Q: What does DFT (PBEsol) give for CaMg₅Bi₄ [P3̄m1]?
A: The single-crystal elastic constant C44 is 17.20 GPa, the Hill-averaged Poisson ratio is 0.299, the polycrystalline P-wave velocity is 3.303 km/s, the polycrystalline shear wave velocity is 1.770 km/s and the Θ_D (elastic) is 192.7 K.

Q: What does HSE06 hybrid DFT give for Rb2PdTe [Cmcm]?
A: The calculated electronic band gap is 1.69 eV.

Q: What does AM05 give for YTaN₂ [P6₃/mmc]?
A: The ΔE_f is -1.54 eV atom⁻¹.

Task: estimate the r²SCAN+SOC result for Ca3GeO [Pnma] (remark: The undoped crystal's own electrons and holes change the coefficient by 10 μV/K or more up to 10¹⁸ per cm³ at 600 K and up to 10¹⁹ at 900 K, and the second set's often at heavier doping and lower temperature too. Those values hang on the gap, and on giving electrons and holes the same relaxation time. r2SCAN usually makes a gap too narrow. HSE06 gives these bands a gap of 0.65 eV).
Answer: conductivity-to-relaxation-time ratio (undoped, c direction, 300 K) 0.00072 ×10¹⁸ per Ω m s, conductivity-to-relaxation-time ratio (undoped, c direction, 600 K) 0.092 ×10¹⁸ per Ω m s and conductivity-to-relaxation-time ratio (undoped, c direction, 900 K) 0.62 ×10¹⁸ per Ω m s